Simulation summary

r²SCAN with HSE06's shift run on amorphous Zr51Hf26Ta23 oxide (remark: a learned potential made the glass) finished: theoretical Tauc gap = 4.866 eV, refractive index at 633 nm = 2.172